First-principles data

Q: What does HSE06 hybrid DFT give for intermetallic Ta5Pt2 (I4/mmm)?
A: The unit cell volume (14 atoms) is 242.2 Å³.

Task: estimate the r2SCAN meta-GGA result for intermetallic Ta2Rh2In (I4/mmm).
Answer: unit cell volume (Z = 2) 168.8 Å³